DFT results

According to DFT (r2SCAN), cubic GaIrFe2 (F-43m) has a states at the Fermi level of 0.63 per eV per atom. According to DFT (r2SCAN), cubic AlRuCoV (F-43m) has a states at the Fermi level of 0.50 per eV per atom. At the DFT (r2SCAN) level, monoclinic Nb2ZrCa3N6 (C2/m) shows a states at the Fermi level of 0.31 per eV per atom. At the DFT (r2SCAN) level, LiLa2Ni4Si3 (P-4m2) shows a states at the Fermi level of 0.71 per eV per atom. According to DFT (r2SCAN), MgPd2P (Pnma) has a states at the Fermi level of 0.26 per eV per atom. At the r²SCAN+rVV10 level, monoclinic IrSrSb (C2/m) shows a states at the Fermi level of 0.29 per eV per atom. According to DFT (r2SCAN), orthorhombic SnAuPdRh (Pmmm) has a states at the Fermi level of 0.30 per eV per atom. According to DFT (r2SCAN), orthorhombic Sn6CuY2 (Cmmm) has a states at the Fermi level of 0.29 per eV per atom. At the DFT (r2SCAN) level, orthorhombic CuPd5Ca6 (Immm) shows a states at the Fermi level of 0.26 per eV per atom. At the DFT (r2SCAN) level, La15Mg4Al (P4/mmm) shows a states at the Fermi level of 1.16 per eV per atom. At the DFT (r2SCAN) level, Ac5Am (Cmmm) shows a states at the Fermi level of 1.16 per eV per atom. According to DFT (r2SCAN), orthorhombic AlMn4Zr5 (Pmmm) has a states at the Fermi level of 0.70 per eV per atom. According to DFT (r2SCAN), orthorhombic SnIn2Ca3 (Cmmm) has a states at the Fermi level of 0.26 per eV per atom. According to DFT (r2SCAN), tetragonal ZnMgCa2 (P4/mmm) has a states at the Fermi level of 0.66 per eV per atom. According to r²SCAN+rVV10, Yb2CdSb2 (Cmc21) has a states at the Fermi level of 0.25 per eV per atom. At the r²SCAN+rVV10 level, hexagonal LaTe (P63/mmc) shows a states at the Fermi level of 0.23 per eV per atom. At the DFT (r2SCAN) level, orthorhombic RhSe2 (Pnma) shows a states at the Fermi level of 0.16 per eV per atom. At the DFT (r2SCAN) level, orthorhombic CoTaHf (Ima2) shows a states at the Fermi level of 0.92 per eV per atom. According to DFT (r2SCAN), orthorhombic CoMnSi has a states at the Fermi level of 0.22 per eV per atom. According to DFT (r2SCAN), tetragonal AlNi9Ta2 (P4/mmm) has a states at the Fermi level of 0.62 per eV per atom. At the DFT (r2SCAN) level, orthorhombic Ni2Mg2Ge (Immm) shows a states at the Fermi level of 0.33 per eV per atom. At the r²SCAN+rVV10 level, monoclinic Y3CaAs4 (P2/c) shows a states at the Fermi level of 0.35 per eV per atom. According to DFT (r2SCAN), La2Rh3PtGa4 (P-4m2) has a states at the Fermi level of 0.50 per eV per atom. According to DFT (r2SCAN), orthorhombic Al2Cu5 (Cccm) has a states at the Fermi level of 0.30 per eV per atom.